Simulation summary

crystal, space group, method, result
rhombohedral Pd6Cd3MgSi2, "R3m, #160", PET-MAD-S 1.6 (machine-learned potential), unit cell volume (hexagonal axes) 590.1 Å³; number of atoms in the cell 36
tetragonal Sb3O4Br, "P4/mmm, #123", PBEsol+D3, unit cell volume (8 atoms) 128.8 Å³
NaSrSeCl, R3m, r2SCAN, unit cell volume (hexagonal axes) 336.8 Å³; number of formula units Z 3; volume per atom 28.06 Å³
orthorhombic TlHf3N, "Cmcm, #63", r2SCAN, unit cell volume 357.4 Å³; number of atoms in the cell 20
orthorhombic SnZn7Mg40N32, "Imm2, #44", r2SCANh, unit cell volume 1957 Å³; number of atoms in the cell 160
hcp Fe, "P6_3/mmc, #194", CHGNet 0.3.0 (machine-learned potential), unit cell volume (2 atoms) 20.36 Å³; volume per atom 10.18 Å³
tetragonal SnHfSr2O6, "I4/m, #87", SevenNet-0 (machine-learned potential), unit cell volume 276.8 Å³; number of atoms in the cell 20; volume per atom 13.84 Å³
monoclinic In2TlNaCl4, "P2/m, #10", SevenNet-0 (machine-learned potential), unit cell volume 247.0 Å³; number of formula units Z 1